DFT results

HSE06 predicts that TiV2W (Immm, no. 71) has a cell volume V (8 atoms) of 117.4 Å³. Stillinger-Weber (force field) gives ordered Cd0.2Zn0.8Se0.2Te0.8 (Cm, no. 8) a unit cell volume (20 atoms) of 563.6 Å³. r²SCAN gives Ba4CuN3 (P2/m, no. 10) a unit cell volume (48 atoms) of 1310 Å³ and a volume per atom of 27.30 Å³. r2SCAN+D3(BJ) predicts that TiNb3S8 (P-3m1, no. 164) has a conventional cell volume of 230.3 Å³, a number of formula units Z of 1 and a volume per atom of 19.19 Å³. revPBE predicts that Cu2S (Pn-3m) has a cell volume V (Z = 2) of 127.3 Å³. PET-OMat-S (machine-learned potential) predicts that rock-salt cobalt(II) oxide has a unit cell volume of 78.93 Å³ and a number of formula units Z of 4. MACE-MPA-0 (machine-learned potential) gives Ta2Mo4C3 (C2/m, no. 12) a volume of the conventional unit cell of 231.6 Å³, a number of formula units Z of 2 and a volume per atom of 12.87 Å³. SevenNet-0 (machine-learned potential) gives In2GaTe2Se (P-3m1) a volume of the conventional unit cell of 168.9 Å³, a number of formula units Z of 1 and a volume per atom of 28.16 Å³. PET-OMat-S (machine-learned potential) predicts that ordered Ba0.5Sr0.5Mn2O3 (C2/m, no. 12) (remark: doubtful: it relaxed to a cell whose proportions differ from the given one's by over 8%) has a unit cell volume (24 atoms) of 370.4 Å³ and a volume per atom of 15.43 Å³. PBE predicts that Fe2CoPt3Ni2 (Pmm2) has a volume of the unit cell of 105.0 Å³ and a number of atoms in the cell of 8. PBEsol gives Y4CBiSb (Cmcm, no. 63) a volume of the unit cell (28 atoms) of 709.2 Å³. PBEsol predicts that MgAl2SeS2Te (P1, no. 1) has a cell volume (Z = 1) of 174.9 Å³. GFN1-xTB (tight binding) gives W (Im-3m) a unit-cell volume (2 atoms) of 34.16 Å³. PET-OMAD-S (machine-learned potential) gives GaAlN2 (R3m) a unit-cell volume (hexagonal axes) of 140.8 Å³ and a number of formula units Z of 3. r²SCAN predicts that InAl3O6 (Pna21) has a cell volume V of 402.4 Å³, a number of formula units Z of 4 and a volume per atom of 10.06 Å³. PBEsol gives Ir8Pt (I4/mmm, no. 139) a volume of the unit cell (Z = 2) of 254.8 Å³ and a volume per atom of 14.16 Å³. r2SCAN+rVV10 gives aluminum antimonate (Pnc2, no. 30) a unit-cell volume of 120.1 Å³ and a number of formula units Z of 2. r²SCAN predicts that V7S13 (P-3, no. 147) has a conventional cell volume of 723.2 Å³ and a number of atoms in the cell of 40. LDA predicts that Ca3Ag2Ge (P4/mmm, no. 123) has a volume of the unit cell of 134.8 Å³ and a number of atoms in the cell of 6. r2SCAN+U gives Re2SiO6 (P-31m, no. 162) a cell volume of 82.80 Å³, a number of atoms in the cell of 9 and a volume per atom of 9.200 Å³. PET-OMat-S+D3(BJ) (machine-learned potential) predicts that Cd3Mn2SeTe4 (I-4m2, no. 119) (remark: not the ground state) has a cell volume V (Z = 2) of 631.7 Å³. PET-OMAD-S (machine-learned potential) predicts that IrSn (Cmcm, no. 63) has a cell volume (8 atoms) of 153.3 Å³. N12 gives mercury selenide (R3m, no. 160) a volume of the conventional unit cell (hexagonal axes, Z = 12) of 710.6 Å³ and a volume per atom of 29.61 Å³. MS2 predicts that NaRhSe2 (P-3m1, no. 164) has a unit-cell volume of 81.47 Å³ and a number of atoms in the cell of 4. r²SCAN predicts that LiYTe2 (P3m1, no. 156) has a unit cell volume of 126.0 Å³ and a number of atoms in the cell of 4. r²SCAN predicts that Ti3Cu2Zn (P2/m) has a unit cell volume of 87.66 Å³ and a number of atoms in the cell of 6. MACE-MPA-0 (machine-learned potential) gives PbAg2O2 (I4_1/amd, no. 141) a volume of the conventional unit cell (Z = 4) of 352.1 Å³. WC predicts that Mg3GaN (Pm-3m, no. 221) has a conventional cell volume of 79.31 Å³ and a number of formula units Z of 1. revTPSS gives HoCoO3 (Pnma) a conventional cell volume of 202.8 Å³ and a number of atoms in the cell of 20. LAK predicts that CrRuFeAl (F-43m, no. 216) has a unit-cell volume of 211.0 Å³ and a number of atoms in the cell of 16. r²SCAN gives Li2Sn (Cmcm, no. 63) a unit cell volume of 223.7 Å³ and a number of atoms in the cell of 12. PET-OMat-S (machine-learned potential) gives ordered Mg0.75Cd0.25S (Pm-3m, no. 221) a cell volume V (8 atoms) of 150.0 Å³.